DFT results

rhombohedral barium borate (space group No. 161) was studied in r²SCAN+rVV10, where its volume of the conventional unit cell (hexagonal axes, Z = 18) equals 1701 Å³.